crystal & space group & method & result \\
\hline
calcium metavanadate (CaV2O6) & C2/m & DFT-HSE06 & cell volume (18 atoms) 272.5 Å³; volume per atom 15.14 Å³ \\
AgTi7 & Fm-3m & DFT-r2SCAN & cell volume 553.8 Å³; number of atoms in the cell 32 \\
GeV3O9 & P4212 & r²SCAN+U & cell volume (Z = 2) 341.6 Å³ \\
RbKMnCl5 & Pmmm & r²SCAN+U & cell volume (Z = 1) 239.0 Å³ \\
Sn3Si6C & Cm & DFT-PBEsol & cell volume 433.4 Å³; number of atoms in the cell 20; volume per atom 21.67 Å³ \\
PtIrBr7 & C2/m & r²SCAN+rVV10 & cell volume (Z = 4) 970.2 Å³; volume per atom 26.95 Å³ \\
WNbSiGe & Pmm2 & DFT-r2SCAN & cell volume (Z = 2) 127.8 Å³ \\
NaTl2LuF6 & C2/m & DFT-HSE06 & cell volume (20 atoms) 349.6 Å³ \\